First-principles data

With r²SCAN+rVV10, we obtain for Pm-3m Ni3Si(100) on Pm-3m KZnF3(100), fit 2 an interface dipole (ID) of 0.610 eV.